First-principles data

compound, space group, functional, "bare plasma frequency from the r2SCAN functional, after any correction for spin-orbit effects [eV]"
Pd₅CdSb, "P4/mmm, No. 123", "the bands' velocities (r2SCAN, with PBEsol's spin-orbit correction)", 5.05